Calculated properties

With PET-OMat-S (machine-learned potential), we obtain for Fe5Ru (Cmmm) a minimum optical phonon frequency ω_min at the Γ point (imaginary modes negative) of 145.6 cm⁻¹.
With rVV10, we obtain for a neutral titanium antisite on the zirconium site in N2TiZr (I4_1/amd, no. 141) (relative to the pure elements, supercell of 32 atoms) (remark: doubtful: it includes the strain energy of another functional's geometry) a formation energy of -0.18 eV.
With r2SCAN+U, we obtain for F6FrTiV (Imma, no. 74) an EFG V_zz (Fr) of -3.83 ×10²¹ V/m², an asymmetry parameter η of the Fr EFG tensor of 0.66, an EFG V_zz (Ti) of 6.86 ×10²¹ V/m², an asymmetry parameter η of the Ti EFG tensor of 0.94, a modulus of the titanium nuclear quadrupole coupling e²Qq/h of 41.0 MHz and a max. NQR freq. (Ti) of 7.94 MHz.
With r2SCAN, we obtain for Nb5Sb2Ti (P-4m2, no. 115) an optical absorption per unit volume of a small spherical particle in water between 400 and 700 nm of 11 μm²/μm³ and an optical absorption per unit volume of a small spherical particle in water between 700 and 1350 nm of 3.9 μm²/μm³.
With r2SCAN+rVV10, we obtain for PbS (110) with a HfSiS (001) overlayer a shortest interfacial contact distance of 3.18 Å and an interface dipole potential of 0.26 eV.
Calculations on Pb8SSe3Te4 (R-3m, no. 166) with PBEsol yield a K_0 of 50 GPa.
With r2SCAN+rVV10 shifted to the HSE06 gap, we obtain for PuRb3Se6Y2 (C2/m, no. 12) a refractive index (589 nm, nearly ⊥ ab plane) of 2.12, a 589 nm refractive index along an indicatrix axis inclined at 4° to a of 2.26 and a refractive index along the b axis at 589 nm of 2.26.
With r2SCAN, we obtain for Hf6MnRu5 (Immm, no. 71) a ρλ along the worst axis of 22.3 ×10⁻¹⁶ Ω m².